Measured properties

[experimental] Hf2InC (211 MAX phase): Sommerfeld coefficient = 3.4 mJ/(mol K²)
[experimental] CeRhSi3 (I4mm, BaNiSn3 type): Sommerfeld coefficient = 110 mJ/(mol K²)
[experimental] ZrZn2 (Fd-3m, cubic Laves, MgCu2 type, zero magnetic field): Sommerfeld coefficient = 38.1 mJ/(mol K²)
[experimental] Pb: Sommerfeld coefficient = 2.92 mJ/(mol K²)
[experimental] Re0.56Nb0.11Zr0.11Hf0.11Ti0.11 (P63/mmc, hcp): Sommerfeld coefficient = 2.77 mJ/(mol K²)
[experimental] Hg (solid): Sommerfeld coefficient = 1.79 mJ/(mol K²)
[experimental] Nb (normal state): Sommerfeld coefficient = 8.46 mJ/(mol K²)
[experimental] CeAl3 (approximate value, very low temperature limit): Sommerfeld coefficient = 1600 mJ/(mol K²)
[experimental] CeCu2Si2: Sommerfeld coefficient = 1200 mJ/(mol K²)
[experimental] Cu (critically evaluated literature value): Sommerfeld coefficient = 0.695 mJ/(mol K²)
[experimental] Hf (normal state, high-purity sample): Sommerfeld coefficient = 2.15 mJ/(mol K²)
[experimental] NpPd2Sn: Sommerfeld coefficient = 400 mJ/(mol K²)
[experimental] Ta (cubic): Sommerfeld coefficient = 5.7 mJ/(mol K²)
[experimental] Cu0.65Ti0.35 (amorphous, melt-spun ribbon): Sommerfeld coefficient = 3.52 mJ/(mol K²)
[experimental] K0.61CoO2: Sommerfeld coefficient = 8.99 mJ/(mol K²)
[experimental] Nb3Al (solid-state reacted high-purity powder, annealed at 700 C): Sommerfeld coefficient = 30.128 mJ/(mol K²)